DFT results

Q: What does HISS give for ordered Sn₀.₅Ge₀.₁₂₅Si₀.₃₇₅ (R3m, No. 160)?
A: The cell volume V (hexagonal axes, 24 atoms) is 649.5 Å³ and the volume per atom is 27.06 Å³.

Task: estimate the PET-OMAD-S (machine-learned potential) result for HfCoGe (hafnium cobalt germanide) (Pnma, No. 62).
Answer: cell volume V (12 atoms) 176.7 Å³

Task: estimate the r2SCAN meta-GGA result for HfCoP (Pnma).
Answer: cell volume V 160.7 Å³, number of atoms in the cell 12 and volume per atom 13.39 Å³

Q: What does r2SCAN meta-GGA give for Ra₂Be₄AsP₃ (Amm2, No. 38)?
A: The cell volume V is 387.2 Å³ and the number of atoms in the cell is 20.

Task: estimate the r2SCAN+U result for Li₃Cr₄F₁₂ (lithium chromium fluoride) (R3̄, No. 148).
Answer: cell volume V (hexagonal axes, 57 atoms) 670.9 Å³

Task: estimate the r2SCAN meta-GGA result for NiSi₂ (nickel silicide) (Fm3̄m, No. 225).
Answer: cell volume V 156.1 Å³ and number of atoms in the cell 12

Task: estimate the PET-OMAD-S (machine-learned potential) result for FeNi₂O₄ (iron nickel oxide) (Fd3̄m, No. 227).
Answer: cell volume V 509.7 Å³, number of formula units Z 8 and volume per atom 9.102 Å³

Q: What does r2SCAN meta-GGA give for Ga₆AlAsSb₆ (R3m, No. 160)?
A: The cell volume V (hexagonal axes) is 1180 Å³ and the number of atoms in the cell is 42.

Q: What does SevenNet-0 (machine-learned potential) give for GdTi2Ir2 (Fmmm) (remark: doubtful: it relaxed to a cell whose proportions differ from the given one's by over 8%)?
A: The cell volume V (20 atoms) is 386.6 Å³.

Task: estimate the r2SCAN meta-GGA result for Ba3WO6 (P21/c).
Answer: cell volume V 339.2 Å³ and number of atoms in the cell 20

Task: estimate the MACE-MPA-0 (machine-learned potential) result for InGa₂AlAs₄ (indium gallium aluminum arsenide) (Pmm2, No. 25).
Answer: cell volume V 200.2 Å³, number of formula units Z 1 and volume per atom 25.03 Å³

Task: estimate the DFT (PBEsol) result for intermetallic Co₂AgAl (Fm3̄m, No. 225).
Answer: cell volume V 199.7 Å³, number of formula units Z 4 and volume per atom 12.48 Å³

Q: What does SevenNet-0 (machine-learned potential) give for Mg₂Al₃GaO₈ (magnesium aluminum gallium oxide) (R3̄m, No. 166)?
A: The cell volume V (hexagonal axes) is 419.5 Å³, the number of formula units Z is 3 and the volume per atom is 9.988 Å³.

Task: estimate the r2SCAN meta-GGA result for CeTh₃O₈ (cerium thorium oxide) (R3̄m, No. 166).
Answer: cell volume V (hexagonal axes) 516.6 Å³, number of atoms in the cell 36 and volume per atom 14.35 Å³

Task: estimate the DFT (PBEsol) result for Al₃GaO₆ (aluminum gallium oxide) (R3, No. 146).
Answer: cell volume V (hexagonal axes) 264.3 Å³ and number of formula units Z 3

Q: What does HSE06 hybrid DFT give for PbMoF6 (R-3)?
A: The cell volume V (hexagonal axes) is 497.7 Å³, the number of atoms in the cell is 24 and the volume per atom is 20.74 Å³.

Q: What does r2SCAN+rVV10 give for ZrSbAs (Pnnm)?
A: The cell volume V (24 atoms) is 528.2 Å³ and the volume per atom is 22.01 Å³.

Task: estimate the HSEsol result for NaLiCu₂Br₄ (sodium lithium copper bromide) (I222, No. 23) (remark: doubtful: it relaxed to a cell whose proportions differ from the given one's by over 8%).
Answer: cell volume V 403.3 Å³ and number of atoms in the cell 16

Task: estimate the r2SCAN meta-GGA result for RbAgSiCl₆ (P312, No. 149).
Answer: cell volume V 265.0 Å³ and number of atoms in the cell 9

Task: estimate the rev-vdW-DF2 result for MnIrCl₆ (manganese iridium chloride) (C2, No. 5).
Answer: cell volume V (16 atoms) 356.6 Å³

Task: estimate the r2SCAN+rVV10 result for Ba₂CdCl₆ (barium cadmium chloride) (P6̄2m, No. 189).
Answer: cell volume V (9 atoms) 230.0 Å³

Task: estimate the r2SCAN-L result for ScZrSi4 (F-43m).
Answer: cell volume V (24 atoms) 366.0 Å³ and volume per atom 15.25 Å³

Task: estimate the PET-OMat-S (machine-learned potential) result for zinc-blende CdS.
Answer: cell volume V (8 atoms) 209.2 Å³ and volume per atom 26.15 Å³

Task: estimate the DFT (PBE) result for hexagonal close-packed Mg.
Answer: cell volume V (2 atoms) 47.27 Å³